{"compound": "AgCu₂Ga₈", "space_group": "C2/m, #12", "method": "r2SCAN meta-GGA", "colour CIELAB (L*)": 91, "colour CIELAB (a*)": 0.00, "colour CIELAB (b*)": 0.00, "colour CIELAB (C*)": 0.00}
{"compound": "Al₂Ge₄Sc₃", "space_group": "C2/m, #12", "method": "r2SCAN meta-GGA", "resistivity times mean free path along worst axis [×10⁻¹⁶ Ω m²]": 41.9}
{"compound": "CsErCdTe3", "space_group": "Cmcm", "method": "r²SCAN+rVV10", "mean Bader basin volume (Cs) [Å³]": 39.2, "mean Bader basin volume (Er) [Å³]": 17.1, "mean Bader basin volume (Cd) [Å³]": 21.9, "mean Bader basin volume (Te) [Å³]": 46.8}
{"compound": "AgBi₂Cd₂Na₃O", "space_group": "Immm, #71", "method": "r2SCAN meta-GGA", "density [g/cm³]": 6.80, "energy above competing phases [meV/atom]": 117, "cohesive energy [eV/atom]": 2.25, "states at Fermi level [per eV per atom]": 0.06}
{"compound": "InS", "space_group": "Pnnm", "method": "r2SCAN meta-GGA", "mean longitudinal polar phonon [meV]": 33}
{"compound": "AuC₂Rb", "space_group": "P4/mmm, #123", "method": "r2SCAN meta-GGA", "gap slope with pressure [meV/GPa]": -85.5, "computed gap slope with log volume [eV]": 1.69, "computed least direct gap slope with log volume [eV]": 1.75, "hydrostatic bulk modulus [GPa]": 19.8}
{"compound": "BrGd₃O₈Si₂", "space_group": "Ima2, #46", "method": "r2SCAN meta-GGA", "largest atomic moment [μB]": 6.88, "magnetisation [T]": 0.00, "lead of parallel spins over the best other order [meV per magnetic atom]": -2}
{"compound": "K2NiP2", "space_group": "Cmcm", "method": "r2SCAN meta-GGA", "remark": "without LO-TO splitting", "highest zone-center phonon frequency [cm⁻¹]": 503}
{"compound": "amorphous Ge27Ga14Si13Te46", "method": "r²SCAN+rVV10", "remark": "a learned potential made the glass; this method failed its lab check; its conductivities tend to be low", "Allen-Feldman thermal conductivity (600 K) [W/(m K)]": 0.158}
{"compound": "Ag₃NbS₄", "space_group": "P4̄3m, #215", "system": "conduction-band electrons", "method": "HSE06 with spin–orbit coupling", "Seebeck coefficient at 600 K (doping 1e+18 per cm³) [μV/K]": -715, "Seebeck coefficient at 600 K (doping 1e+19 per cm³) [μV/K]": -517, "Seebeck coefficient at 600 K (doping 1e+20 per cm³) [μV/K]": -320, "Seebeck coefficient at 600 K (doping 1e+21 per cm³) [μV/K]": -133}
{"compound": "Rh (110)/1L h-BN junction", "method": "r²SCAN+rVV10", "unrelaxed work of separation [J/m²]": 0.949, "spacing [Å]": 2.442, "work function of the contact [eV]": 4.499}
{"compound": "InNdNi₂", "space_group": "Pmma, #51", "method": "r2SCAN meta-GGA", "superconducting temperature at other mu star without 4f moments (0.10) [K]": 0.00, "superconducting temperature at other mu star without 4f moments (0.16) [K]": 0.00}
{"compound": "MoO₂Sn", "space_group": "P2/c, #13", "method": "r²SCAN+U", "states at the Fermi level per eV per atom of its element (Sn 5s)": 0.11, "states at the Fermi level per eV per atom of its element (Sn 5p)": 0.24, "states at the Fermi level per eV per atom of its element (Mo 4d)": 0.032, "states at the Fermi level per eV per atom of its element (O 2p)": 0.033}
{"compound": "MgNbZr₂", "space_group": "P4/mmm, #123", "method": "r2SCAN meta-GGA", "shear modulus [GPa]": 31.8, "Young's modulus [GPa]": 84.1, "Poisson ratio": 0.32, "density [g/cm³]": 5.81, "hydrostatic bulk modulus [GPa]": 75.7}
{"compound": "CoCs₂S₂", "space_group": "Ibam, #72", "method": "r²SCAN+rVV10", "mean Bader charge (Cs) [e]": 0.77, "mean Bader charge (Co) [e]": 0.85, "mean Bader charge (S) [e]": -1.20}
{"compound": "IN₃Rb₂", "space_group": "P4/mbm, #127", "method": "r²SCAN+rVV10", "vibrational free energy (50 K) [meV/atom]": 62, "vibrational free energy (100 K) [meV/atom]": 56, "vibrational free energy (200 K) [meV/atom]": 32, "vibrational free energy (298 K) [meV/atom]": -2, "vibrational free energy (600 K) [meV/atom]": -144, "vibrational free energy (1000 K) [meV/atom]": -386}
{"compound": "FrZnCrF6", "space_group": "Imma", "method": "r²SCAN+U", "field gradient Vzz (Fr) [×10²¹ V/m²]": -2.26, "field gradient's asymmetry (Fr)": 0.98, "field gradient Vzz (Zn) [×10²¹ V/m²]": -3.67, "field gradient's asymmetry (Zn)": 0.05, "quadrupole coupling size (Zn) [MHz]": 10.8, "highest NQR line (Zn) [MHz]": 3.25}
{"compound": "MgCoGa2", "space_group": "P21/c", "method": "r2SCAN meta-GGA", "bulk modulus [GPa]": 98}
{"compound": "AgLa₂Zn₁₆", "space_group": "R3m, #160", "method": "r2SCAN meta-GGA", "interband ε2 (0.5 eV)": 109, "interband ε2 (0.75 eV)": 59, "interband ε2 (1 eV)": 45, "interband ε2 (1.25 eV)": 39, "interband ε2 (1.5 eV)": 35, "interband ε2 (2 eV)": 31}
{"compound": "C14H13N3O4S", "space_group": "P-1", "method": "r²SCAN+rVV10", "mean Bader basin volume (C) [Å³]": 10.5, "mean Bader basin volume (H) [Å³]": 6.0, "mean Bader basin volume (O) [Å³]": 16.3, "mean Bader basin volume (N) [Å³]": 10.8, "mean Bader basin volume (S) [Å³]": 5.7}
{"compound": "Gd2S3-type yttrium(III) oxide", "space_group": "Pnma, #62", "system": "point defect Liᵢ", "method": "r²SCAN with HSE06 band edges", "transition level above valence band (+1/0) [eV]": 4.26, "transition level below conduction band (+1/0) [eV]": 0.02}
{"compound": "CoPtSi₄", "space_group": "P4/mmm, #123", "method": "r2SCAN meta-GGA", "mean Bader basin volume (Co) [Å³]": 13.2, "mean Bader basin volume (Pt) [Å³]": 23.0, "mean Bader basin volume (Si) [Å³]": 12.1}
{"compound": "Nb6FeAl", "space_group": "Pm-3", "method": "r2SCAN meta-GGA", "net magnetic moment [μB per atom]": 0.0}
{"compound": "AsSU", "space_group": "P4/nmm, #129", "system": "(100) facet, 9.5 Å film", "method": "PBEsol+SOC", "remark": "doubtful: the cells may be in different spin or electronic states, so their differences needn't come from the stated change", "density of states within about 0.2 eV of the Fermi level [states/eV per atom]": 1.579, "largest spin moment on one atom [μB]": 1.892, "largest orbital moment on one atom, in size [μB]": 2.356}
{"compound": "MnRh₅Zn₂", "space_group": "I4/mmm, #139", "method": "r2SCAN meta-GGA", "resistivity times mean free path along worst axis [×10⁻¹⁶ Ω m²]": 14.9}
{"compound": "CrN₂W", "space_group": "Amm2, #38", "system": "(001) facet, terminated by 2 N, with Cr beneath", "method": "r2SCAN meta-GGA", "work function [eV]": 4.5}
{"compound": "YFe4Si6", "space_group": "I-42m", "method": "r2SCAN meta-GGA", "states at the Fermi level [per eV per atom]": 0.036}
{"compound": "a-Ga₂O₃–Bi₂O₃–TeO₂ (30.2 mol% Ga₂O₃, 28.6 mol% Bi₂O₃, 41.3 mol% TeO₂)", "method": "r²SCAN with HSE06's shift", "remark": "a learned potential made the glass", "computed Tauc gap [eV]": 3.633, "refractive index at 633 nm": 2.138}
{"compound": "Ca3InGa3", "space_group": "C2/m", "method": "r2SCAN meta-GGA", "permittivity at 633 nm (ε1)": -0.60, "permittivity at 633 nm (ε2)": 20}
{"compound": "MgP₄ (magnesium tetraphosphide)", "space_group": "P2₁/c, #14", "method": "r²SCAN with spin–orbit coupling", "remark": "The undoped crystal's own electrons and holes change the coefficient by 10 μV/K or more up to 10¹⁹ per cm³ at 900 K, and the second set's often at heavier doping and lower temperature too. Those values hang on the gap, and on giving electrons and holes the same relaxation time. r2SCAN usually makes a gap too narrow. HSE06 gives these bands a gap of 1.20 eV", "undoped conductivity over relaxation time (600 K) [×10¹⁸ per Ω m s]": 0.0033, "undoped conductivity over relaxation time (900 K) [×10¹⁸ per Ω m s]": 0.081}
{"compound": "a-As₄₃Te₃₀Ge₂₇", "method": "r²SCAN with HSE06's shift", "remark": "a learned potential made the glass", "refractive index at 1550 nm": 4.348}
{"compound": "AgPbCdO4", "space_group": "Imma", "method": "HSE06 hybrid DFT", "sizes of the largest moments within atomic spheres (Ag) [μB]": 0.50, "sizes of the largest moments within atomic spheres (O) [μB]": 0.24}